Computed values

## weberite-type Y₃TaO₇ in C222₁, v_O defect, 8c position, (x, y, z) = (0.18, 0.37, 0.54), growth chemical potentials minimizing the defect's E_form
r2SCAN with HSE06 band edges results
remark: further charges may be stable
formation energy with Fermi level at valence band top (charge +2): -6.30 eV
formation energy with Fermi level at valence band top (charge +1): -2.27 eV
formation energy with Fermi level at valence band top (charge 0): 1.63 eV
formation energy with Fermi level at valence band top (charge -1): 5.59 eV
formation energy with Fermi level at valence band top (charge -2): 10.09 eV

## Sr₃Zn₂P₄ in C2/m, holes
HSE06 + SOC results
Seebeck coefficient at 300 K (doping 1e+18 per cm³): 415 μV/K
Seebeck coefficient at 300 K (doping 1e+19 per cm³): 238 μV/K
Seebeck coefficient at 300 K (doping 1e+20 per cm³): 80 μV/K

## Pd₂Al in I4/mmm, (101)-oriented surface, d_slab = 14.1 Å
DFT (r2SCAN) results
surface energy: 1.8 J/m²

## Mn6BSi2 in P-62m, spins alternating (0001) planes
SCAN results
density of states within about 0.2 eV of the Fermi level: 0.497 states/eV per atom
spin polarisation near the Fermi level: 88.18 %
largest spin moment on one atom: 3.244 μB
energy relative to the ferromagnetic start: 24.66 meV per Mn atom